r2SCAN meta-GGA predicts that titanium silicon carbide MAX phase has a shear elastic modulus of 149 GPa and a tensile modulus of 356 GPa. Measurements on it find a shear modulus of 143.8 GPa (polycrystal, 298 K, resonant ultrasound spectroscopy) and a Young's modulus of 320 GPa (312 MAX phase, ceramic, approximate).

r2SCAN meta-GGA predicts that dicalcium ruthenate [P2_1/c, No. 14] has a shear elastic modulus of 44 GPa and a tensile modulus of 119 GPa.

r2SCAN meta-GGA gives ZnFeCaP [P4/nmm, No. 129] a shear elastic modulus of 23.4 GPa, a tensile modulus of 61.6 GPa, a Poisson's ratio of 0.32, a density ρ of 4.24 g cm⁻³, a bulk modulus of 55.7 GPa and a universal anisotropic index of 1.9.

r2SCAN+U predicts that Ni4VO8PF2 [P2_1/c, No. 14] has a shear elastic modulus of 50 GPa and a tensile modulus of 132 GPa.